First-principles data

[HSE06] Ga2Cd4AgNaSe8 [#6]: conventional cell volume (Z = 1) = 442.3 Å³
[LDA] Ti2GeAsTe2 [#115]: conventional cell volume = 120.1 Å³, number of atoms in the cell = 6, volume per atom = 20.01 Å³
[PBEsol] PtSr2SiC6 [#187]: conventional cell volume (10 atoms) = 145.8 Å³, volume per atom = 14.58 Å³
[PBE] LuRbO2 [#166]: conventional cell volume (hexagonal axes, 12 atoms) = 200.5 Å³, volume per atom = 16.71 Å³
[vdW-DF2] VRu2Ge [#225]: conventional cell volume = 235.0 Å³, number of formula units Z = 4
[r²SCAN+rVV10] ordered CsSr0.5Ca0.5Sb [#115]: conventional cell volume (6 atoms) = 269.3 Å³
[r2SCAN] YAg2KCl6 [#148]: conventional cell volume (hexagonal axes) = 899.1 Å³, number of atoms in the cell = 30
[PET-MAD-S 1.6 (machine-learned potential)] FeB-type PtY: conventional cell volume = 176.3 Å³, number of atoms in the cell = 8, volume per atom = 22.04 Å³
[r2SCAN] Li3TbSc2Se6 [C2/m]: conventional cell volume (Z = 2) = 517.2 Å³
[SevenNet-l3i5 (machine-learned potential)] LiRb5SOTe [#99]: conventional cell volume = 363.7 Å³, number of formula units Z = 1
[PBEsol] AgIn2AsTe2 [I-4m2]: conventional cell volume (12 atoms) = 376.5 Å³
[r2SCAN] La5C2I9 [#2]: conventional cell volume = 1133 Å³, number of atoms in the cell = 32
[CHGNet 0.3.0 (machine-learned potential)] cubic CsSnBr3 [Pm-3m]: conventional cell volume (Z = 1) = 207.6 Å³
[r2SCAN] Ga12FeSc4 [#229]: conventional cell volume (Z = 2) = 568.1 Å³, volume per atom = 16.71 Å³
[r²SCAN+rVV10] Si2Te [#63]: conventional cell volume = 311.2 Å³, number of formula units Z = 4
[PET-OMat-S (machine-learned potential)] Pd4CoFeTa2 [#65]: conventional cell volume (16 atoms) = 233.8 Å³
[HSE06] Hg2CdMgSe4 [#121]: conventional cell volume = 456.6 Å³, number of formula units Z = 2
[PET-OMAD-S (machine-learned potential)] Cd2Hg2SeSTe2 [#25]: conventional cell volume = 486.8 Å³, number of formula units Z = 2, volume per atom = 30.42 Å³
[r2SCAN] Ba2Ta2O7 [Imma]: conventional cell volume = 652.1 Å³, number of atoms in the cell = 44, volume per atom = 14.82 Å³
[PBE] Co7Y4Ge6 [#229]: conventional cell volume (34 atoms) = 536.9 Å³
[r2SCAN] SnBeMgSiN4 [#7]: conventional cell volume = 172.5 Å³, number of formula units Z = 2
[PET-MAD-S 1.6 (machine-learned potential)] ZrCaP [#129]: conventional cell volume (6 atoms) = 131.2 Å³
[HSE06+D3(BJ)] NbOIBr2 [#5]: conventional cell volume = 539.9 Å³, number of formula units Z = 4
[PBEsol] Ag6AsPS6 [R3]: conventional cell volume (hexagonal axes) = 853.0 Å³, number of formula units Z = 3